First-principles data

According to DFT (PBEsol), KRhS2 [R3m] has a cell volume (hexagonal axes, Z = 3) of 234.7 Å³. According to LAK, Sc2InN3 [P-3m1, #164] has a cell volume of 72.74 Å³ and a number of atoms in the cell of 6. According to r2SCAN+SOC, Ta2HfAsP2 [Amm2] has a cell volume of 204.9 Å³ and a number of formula units Z of 2. According to DFT (r2SCAN), CeOs2B2 [Fddd, #70] has a cell volume (Z = 8) of 596.8 Å³. At the DFT (PBE) level, seligmannite (PbCuAsS3) shows a cell volume (Z = 4) of 573.4 Å³ and a volume per atom of 23.89 Å³. At the DFT (LDA) level, bromine monochloride (BrCl) [Cmcm, #63] shows a cell volume of 204.7 Å³ and a number of formula units Z of 4. At the HISS level, Ta3Pd2PtIn3 [P-62m, #189] shows a cell volume of 157.7 Å³, a number of atoms in the cell of 9 and a volume per atom of 17.53 Å³. At the DFT (r2SCAN) level, Li6O2ClBr [P4/mmm, #123] shows a cell volume of 118.9 Å³ and a number of formula units Z of 1. According to DFT (r2SCAN), KGaOTe [Pmm2] has a cell volume (4 atoms) of 102.8 Å³. According to r2SCAN+U+rVV10, potassium tetrafluoromanganate(III) (KMnF4) [P-1, #2] has a cell volume of 80.22 Å³, a number of atoms in the cell of 6 and a volume per atom of 13.37 Å³. At the HSE06+D3 level, Sb2TeSe2 [R-3m] shows a cell volume (hexagonal axes) of 403.6 Å³ and a number of atoms in the cell of 15. At the DFT (LDA) level, SiH3I [Pmn21, #31] shows a cell volume (Z = 2) of 162.3 Å³ and a volume per atom of 16.23 Å³.